Calculated properties

Crystal; Symmetry; Functional; Energy separation between the two highest valence bands [eV]
BaMoON2; C2221; r²SCAN; 0.00
CsAu(NH3); C2/c; r²SCAN; 0.93
Cu2GaAlS4; I-4; r²SCAN; 0.09
Ba3Ga2Te6; C2/c; r2SCAN+rVV10; 0.22
vacancy-ordered double perovskite K2SnBr6; Fm-3m; r2SCAN+rVV10; 0.00
CeBrCl3; C2/m; r2SCAN+rVV10; 0.18
C12H11N3O3; P-1; r2SCAN+rVV10; 0.01
SrAg2GeSeS3; P1; r²SCAN; 1.71